First-principles data

## Pb2WO5 (C2/m), holes
r2SCAN+SOC results
thermoelectric power (TEP) at 900 K with doping of 1e+18 per cubic centimetre: 729 μV K⁻¹
thermoelectric power (TEP) at 900 K with doping of 1e+19 per cubic centimetre: 531 μV K⁻¹
thermoelectric power (TEP) at 900 K with doping of 1e+20 per cubic centimetre: 332 μV K⁻¹
thermoelectric power (TEP) at 900 K with doping of 1e+21 per cubic centimetre: 134 μV K⁻¹

## orthorhombic MoO₃ (Pna2₁, #33), Hᵢ center
r2SCAN with HSE06 band edges results
(0/1+) defect level above the top of the valence band: 3.06 eV
(0/1+) defect level below the bottom of the conduction band: 0.02 eV

## hexagonal MoN₂ (P6̄m2, #187)
WC results
theoretical direct gap Eg,dir: 1.248 eV

## rhombohedral KZn₂(BO₃)Cl₂ (R32, #155)
r2SCAN, on the structure from r2SCAN results
electronic contribution to the dielectric constant (r2SCAN): 2.40

## FrZnBi (P-6m2)
r2SCAN+rVV10 results
reflectance (λ = 450 nm): 42 %
reflectance (λ = 550 nm): 37 %
reflectance (λ = 633 nm): 38 %
reflectance (λ = 650 nm): 37 %

## hexagonal EuAgP (P6₃/mmc, #194)
r2SCAN results
EF-referenced center of mass of the occupied P 3p partial DOS: -3.31 eV

## cubic Ni₃Si (Pm3̄m, #221)
r2SCAN results
theoretical band-gap energy: 0.0 eV
measured: band gap 0 eV (metallic, no gap)

## hexagonal YTiGe₃ (P6₃/mmc, #194)
r2SCAN results
Y-site Vzz: 1.64 ×10²¹ V/m²
EFG asymmetry parameter η at the Y site: 0.00
Ti-site Vzz: -3.48 ×10²¹ V/m²
EFG asymmetry parameter η at the Ti site: 0.00
Ti quadrupolar coupling magnitude: 20.8 MHz
highest Ti NQR frequency: 4.45 MHz

## LaNi2B2C (I4/mmm)
r2SCAN results
formation energy from the elements: -0.5 eV per atom

## orthorhombic CaNb₂O₄ (Pbcm, #57)
r2SCAN results
slope of ω(P) for the highest-energy phonon: 4.1 cm-1/GPa
Gruneisen parameter of the highest phonon mode: 0.94
lowest mode Grüneisen parameter γi, excluding modes below 50 cm-1: 0.59
B: 164 GPa

## tetragonal Mg₂AgGaTe₄ (I4̄2m, #121), uniaxial [001] strain of +3%
AM05 results
minimum optical phonon frequency ω_min at the Γ point (imaginary modes negative): 37.40 cm-1

## monoclinic ordered RhSn₀.₂₅Ge₀.₇₅ (Pm, #6)
r2SCAN results
ε″ (interband, 3 eV): 13
ε″ (interband, 5 eV): 12

## rhombohedral YHf₃Ru₄ (R3̄m, #166)
r2SCAN results
closest Hf–Ru contact distance: 2.74 Å
closest Y–Ru contact distance: 2.86 Å

## Cu3TaTeSe2S (Cm)
r2SCAN results
remark: signs depend on the cell's orientation
second-order NLO tensor element d31: -12.5 pm/V
second-order NLO tensor element d32: 10.1 pm/V
second-order NLO tensor element d12: 9.32 pm/V
second-order NLO tensor element d13: -5.55 pm/V
second-order NLO tensor element d33: 3.41 pm/V
second-order NLO tensor element d11: 0.28 pm/V

## trigonal YScAlN₃ (P3m1, #156), uniaxial [11̄00] strain of +1.6%
PBEsol results
minimum optical phonon frequency ω_min at the Γ point (imaginary modes negative): 142.0 cm-1
orientation-averaged phonon thermal conductivity at 300 K: 7.026 W/mK
κL perpendicular to c at 300 K: 7.223 W/mK
lattice contribution to the c-axis thermal conductivity at 300 K: 6.633 W/mK
isotopically pure lattice thermal conductivity κ_pure at 300 K, averaged over x, y and z: 7.027 W/mK

## H-LaBO₃
r2SCAN+U, at the ground state's structure results
Ce(III) 5d level depth below EC (est.): 0.68 eV

## monoclinic C₈H₈N₂S₂ (C2/c, #15), under an applied pressure of 3 GPa
revPBE0 results
theoretical band-gap energy: 2.5 eV

## α-BaCu₂Se₂, Cuᵢ center
HSE06 results
(0/1+) defect level above the top of the valence band: 1.65 eV
(0/1+) defect level below the bottom of the conduction band: 0.03 eV

## Ti4CrCo3 (P4/mmm)
r2SCAN results
local magnetic moment on Cr: -1.90 μB

## hexagonal Y₃CuGa₂Al₃ (P6̄2m, #189)
r2SCAN results
theoretical band-gap energy: 0.0 eV

## ZrOs₂ contact to 4H-SiC(0001̄)
r2SCAN with HSE06 band edges results
remark: this method failed its lab check
electron barrier height: 1.84 eV
hole barrier height: 1.30 eV

## tetragonal HoSe₂(110) surface (P4/nmm, #129)
r2SCAN+rVV10 results
workfunction: 4.4 eV

## monoclinic Sr₅Zn₂ (C2/c, #15)
r2SCAN results
closest Sr–Zn contact distance: 3.27 Å

## orthorhombic CsBaPS₄ (Pnma, #62), mobile electrons
HSE06+SOC results
thermoelectric power (TEP) at 300 K with doping of 1e+18 per cubic centimetre: -436 μV K⁻¹
thermoelectric power (TEP) at 300 K with doping of 1e+19 per cubic centimetre: -244 μV K⁻¹
thermoelectric power (TEP) at 300 K with doping of 1e+20 per cubic centimetre: -90 μV K⁻¹
thermoelectric power (TEP) at 300 K with doping of 1e+21 per cubic centimetre: -21 μV K⁻¹